PW91 run on Ni3CdGe4S8 (space group Pm, No. 6) (remark: another spin order may be lower) finished: total magnetic moment = 1.31 μB per formula unit
r2SCAN run on Sc6Fe2Ir (space group Immm, No. 71) finished: total magnetic moment per formula unit = 0.00 μB
r2SCAN+rVV10 run on Bi(N3)3 (space group P-1, No. 2) finished: total spin moment per formula unit = 0.00 μB
r2SCAN+U+rVV10 run on Tl2VBr6 (space group C2/m, No. 12) finished: total magnetic moment = 1.00 μB/formula unit
PBE run on Na2Au3Cd14 (space group R-3m, No. 166) finished: net moment = 0.00 μB/formula unit
r2SCAN+rVV10 run on Hg3AuO2Br (space group Cc, No. 9) finished: net moment per formula unit = 0.00 μB
r2SCAN run on TbGaF4 (space group Cm) (remark: 4f moments left out) finished: total magnetic moment = 0.00 μB/formula unit
r2SCAN+U run on NbVO4 (space group P-42_1m, No. 113) finished: magnetic moment per formula unit = 0.00 μB
PBEsol run on LiCaAl (space group Pnma) finished: net moment = 0.00 μB/formula unit
r2SCAN+rVV10 run on AgCu2PdCl6 (space group R-3) finished: total magnetic moment = 1.0 μB per formula unit
r2SCAN run on Mn2ThU7N16 (space group P4/mmm) finished: net moment per formula unit = 0.00 μB
r2SCAN+rVV10 run on Sc4HgS2 (space group Cmcm, No. 63) finished: total magnetic moment per formula unit = 0.00 μB
PBEsol run on Mg2GeN2 (space group P42/mbc) finished: magnetic moment per formula unit = 0.00 μB
r2SCAN run on LiScTe2 (space group R-3m, No. 166) finished: total magnetic moment = 0.00 μB per formula unit
HSE06 run on Sr2MnF6 (space group Cmce, No. 64) (remark: another spin order may be lower) finished: total magnetic moment per formula unit = 5.00 μB
r2SCAN+U run on CaMn2O4 (space group Fddd, No. 70) finished: total magnetic moment = 0.00 μB/formula unit